When Zr₂SiAsPo₂ [P4̄m2] is calculated with DFT-r2SCAN, the conventional cell volume is 153.1 Å³ and the number of atoms in the cell is 6.
When O [C2/m] is calculated with rev-vdW-DF2, the conventional cell volume (16 atoms) is 188.5 Å³.
We ran DFT-HSE06 on Pb₂Sc₂O₅ [P4/mmm] and found that its conventional cell volume (Z = 1) is 133.1 Å³.
We ran DFT-r2SCAN on Mg₃La₃Cu₃As₅P [P31m] and found that its conventional cell volume (15 atoms) is 330.6 Å³.